amorphous LaAlO3, interstitial O, mean over sites; hybrid DFT (HSE06) (remark: this method failed its lab check; a learned potential made the glass); defect U_eff, charge state 0: 1.42 eV; defect U_eff, charge state -1: -0.82 eV